Rh2ZnAl (P4/mmm) was studied in PET-MAD-S 1.6 (machine-learned potential), where its cell volume per atom equals 13.3 Å3/atom.
Within DFT (r2SCAN), Ca3LaTl4 (R-3m) is found to have a distance between the nearest calcium and thallium atoms of 3.32 Å and a distance between the nearest lanthanum and thallium atoms of 3.38 Å.